Simulation summary

Crystal & Symmetry & Case & observed & Functional & Remark & Result \\
\hline
BiBa$_{4}$AsO & I4mm & - & - & r2SCAN+rVV10 and r2SCAN & - & strongest infrared line 232 cm-1; strongest infrared line's intensity 1319 km/mol; total infrared intensity 3130 km/mol; highest polar longitudinal frequency 297 cm-1 \\
MgGeTe$_{2}$ & R$\bar{3}$m & vacancy on the Te sublattice & - & r2SCAN+rVV10 with HSE06 band edges & further charges may be stable & transition level above valence band (+2/0) 0.46 eV; transition level below conduction band (+2/0) 0.17 eV \\
Sn$_{4}$ZnMo & I4/mcm & - & - & r²SCAN & - & elastic constant (C11) 149 GPa; elastic constant (C12) 34.9 GPa; elastic constant (C13) 49.1 GPa; elastic constant (C33) 187 GPa; elastic constant (C44) 16.4 GPa; elastic constant (C66) 53.7 GPa \\
Zn$_{9}$Ca$_{2}$Sr & R$\bar{3}$m & - & - & WC & doubtful: it includes the strain energy of another functional's geometry & energy of formation -0.25 eV/atom \\
Ca3Au7Si4 & C2/m & - & - & r²SCAN & - & interband ε2 (3 eV) 14; interband ε2 (5 eV) 6.1 \\
ScGdBr$_{6}$ & C2 & - & - & r2SCAN+rVV10 & - & energy of formation -2.02 eV/atom \\
AlPt$_{2}$Sc$_{4}$ & R$\bar{3}$m & - & - & r²SCAN & - & interband ε2 (3 eV) 12; interband ε2 (5 eV) 9.3 \\
AlRuMo$_{6}$ & Pm$\bar{3}$ & - & - & GGA-PBEsol & doubtful: the average over energy may be far from the value at the Fermi level itself, and can even change the other way & density of states within about 0.2 eV of the Fermi level 1.259 states/eV per atom \\
Sc2O2Se & Immm & - & - & LAK & - & mean electron mass 1.53 m_e \\
Zn$_{3}$CdMgS$_{5}$ & R3m & -1% isotropic strain within the (0001) plane & - & r²SCAN & - & static permittivity 8.1 \\
ZnTbCsSe$_{3}$ & Cmcm & - & - & r2SCAN+rVV10 & 4f levels left out & gap slope with pressure -73.3 meV/GPa; calculated gap slope with log volume 2.03 eV; calculated least direct gap slope with log volume 0.28 eV; hydrostatic bulk modulus 27.7 GPa \\
TaTi$_{7}$C$_{8}$ & Fm$\bar{3}$m & - & - & r²SCAN & - & shear modulus 206 GPa; Young's modulus 494 GPa; Poisson ratio 0.20; density 6.19 g/cm³; hydrostatic bulk modulus 273 GPa; universal anisotropy index 0.00 \\
NiCa$_{2}$O$_{3}$Br & P4/nmm & - & - & HSE06+D3(BJ) & - & net moment 0.14 μB/atom \\
W$_{5}$Ta & C2/m & - & - & r²SCAN & metallic, and in good metals electrons carry most of the heat & bulk over shear modulus 2.10; longitudinal sound speed 5.11 km/s; transverse sound speed 2.76 km/s; mean sound speed 3.08 km/s; Debye temperature 362 K; minimum lattice thermal conductivity 0.92 W/(m K) \\
TaRuGe & Pnma & - & - & r²SCAN & - & density of states within about 0.4 eV of the Fermi level 0.567 states/eV per atom \\
SnP$_{2}$Se$_{6}$ & R3 & - & - & HSE06, with r2SCAN's spin-orbit correction & - & calculated band gap in the cell 1.34 eV \\
wollastonite (CaSiO$_{3}$) & P$\bar{1}$ & - & - & r²SCAN & - & Frohlich mass (hole) 9.3 m_e; Frohlich mass (electron) 0.50 m_e \\
CuMn3(PO4)4 & Pm & - & - & r2SCAN+U & - & volume 11.1 Å³/atom \\
AlInSb$_{2}$ & P$\bar{4}$m2 & - & - & HSE06 with spin-orbit coupling & - & linear coefficient of the conduction edge's spin splitting in HSE06 0.04 eV Å; share of Rashba's pattern in the conduction edge's spins in HSE06 0.00 %; valley splitting of the valence edge in HSE06 0.000 meV; excess of the least direct gap over the band gap with spin-orbit coupling in HSE06 0.00 eV \\
SnAuCu & I4/mmm & - & - & r²SCAN & - & states at Fermi level with spin-orbit coupling 0.30 per eV per atom \\
AlGaNb$_{4}$C$_{2}$ & P$\bar{6}$m2 & - & - & r²SCAN & - & field gradient Vzz (Ga) -13.5 ×10²¹ V/m²; field gradient's asymmetry (Ga) 0.00; quadrupole coupling size (Ga) 55.9 MHz; highest NQR line (Ga) 28.0 MHz; field gradient Vzz (Al) -4.16 ×10²¹ V/m²; field gradient's asymmetry (Al) 0.00 \\
AlAg$_{7}$ & I4/mmm & - & - & revTPSS & doubtful: it includes the strain energy of another functional's geometry & energy of formation -0.04 eV/atom \\
tetragonal NbLaO$_{4}$ & - & under uniaxial strain of -1.5% in the [001] direction & unstrained NbLaO4 (fergusonite, C2/c): refractive index = 2.094 (single crystal, middle principal value) & r²SCAN & - & lowest optical phonon at the zone centre (negative if imaginary) 91.00 cm⁻¹; mean electronic relative permittivity 4.358; long-wavelength refractive index (mean over directions) 2.087; birefringence (extraordinary less ordinary index) -0.053 \\
C$_{11}$H$_{16}$N$_{2}$O$_{2}$SiW & P$\bar{1}$ & - & - & r2SCAN+rVV10 & - & electrons per atom (filled shells, Si 3p) 1.5; band centre from the valence band top (filled shells, Si 3p) -3.34 eV; electrons per atom (filled shells, C 2p) 3.0; band centre from the valence band top (filled shells, C 2p) -5.04 eV; electrons per atom (filled shells, O 2p) 4.5; band centre from the valence band top (filled shells, O 2p) -6.20 eV \\